At the GAM level, SnHgCu2S4 (space group I-42m, No. 121) shows a volume of the conventional unit cell of 368.1 Å³, a number of formula units Z of 2 and a volume per atom of 23.00 Å³.

According to GGA-PBE, CdBaSb2 (space group I4/mmm, No. 139) has a unit cell volume of 527.8 Å³ and a number of atoms in the cell of 16.

According to r²SCAN, Sc4Ti2O3N3 (space group P-3m1) has a unit-cell volume of 126.1 Å³ and a number of atoms in the cell of 12.

At the MACE-MPA-0 (machine-learned potential) level, AuAgAl6 (space group P4/mmm, No. 123) shows a cell volume (Z = 1) of 131.6 Å³.

At the r²SCAN level, MnAgSe2 (space group R3m, No. 160) shows a cell volume V (hexagonal axes) of 262.1 Å³ and a number of formula units Z of 3.

According to GGA-PBEsol, ZnCN2 (space group R-3m) has a unit cell volume (hexagonal axes) of 126.1 Å³ and a number of atoms in the cell of 12.

According to PET-OMat-S (machine-learned potential), AlFeRuHf (space group F-43m, No. 216) has a unit-cell volume of 233.2 Å³, a number of atoms in the cell of 16 and a volume per atom of 14.57 Å³.

According to r²SCAN, MoRuAu2O6 (space group Pm, No. 6) has a cell volume V (Z = 2) of 314.0 Å³ and a volume per atom of 15.70 Å³.

According to GGA-PBE, AgNiMg2Sb2 (space group I-4c2, No. 120) has a volume of the conventional unit cell (48 atoms) of 990.2 Å³ and a volume per atom of 20.63 Å³.

At the r²SCAN level, CoNiCa2N2 (space group P42/mnm, No. 136) shows a conventional cell volume (12 atoms) of 176.4 Å³.

According to r²SCAN, Ga2Cr (space group P4/mmm, No. 123) has a cell volume V of 51.42 Å³ and a number of formula units Z of 1.

At the GGA-PBEsol level, VTiGe (space group Pmmn, No. 59) shows a cell volume V (6 atoms) of 87.75 Å³.

According to PET-OMat-S (machine-learned potential), Ru2OsFeK4O12 (space group R3m, No. 160) has a volume of the conventional unit cell (hexagonal axes, Z = 3) of 733.1 Å³.

According to r2SCAN+rVV10, Mn3Ni2Li3O8 (space group C2/m, No. 12) has a unit cell volume of 277.8 Å³ and a number of atoms in the cell of 32.

According to r2SCAN+rVV10, C9H11NOS (space group P-1, No. 2) has a unit cell volume (Z = 2) of 428.3 Å³.

At the sX-LDA level, InS (space group P63/mmc, No. 194) shows a volume of the conventional unit cell of 205.0 Å³, a number of formula units Z of 4 and a volume per atom of 25.62 Å³.